Simulation summary

r2SCAN predicts that Ti2MnCo (Fm-3m) has a conventional cell volume of 206.2 Å³ and a number of atoms in the cell of 16. r2SCAN+rVV10 predicts that LiGdPo2 (R-3m) has a conventional cell volume (hexagonal axes, Z = 3) of 371.6 Å³ and a volume per atom of 30.97 Å³. r2SCAN predicts that Mg3Ru (Pmmn) has a conventional cell volume of 137.6 Å³ and a number of atoms in the cell of 8. MACE-MPA-0 (machine-learned potential) predicts that Mg2CdZnS4 (Amm2) has a conventional cell volume of 370.2 Å³, a number of atoms in the cell of 16 and a volume per atom of 23.14 Å³. r2SCAN gives YLuS3 (Cmcm) a conventional cell volume of 439.9 Å³, a number of atoms in the cell of 20 and a volume per atom of 21.99 Å³. WC gives L12 Al3Y (Pm-3m) a conventional cell volume (4 atoms) of 75.58 Å³. r2SCAN gives Li8TaO6 (P-1) a conventional cell volume (15 atoms) of 129.5 Å³. r2SCAN predicts that Rh6CuNiAl4 (I4/mmm) has a conventional cell volume of 311.9 Å³ and a number of formula units Z of 2.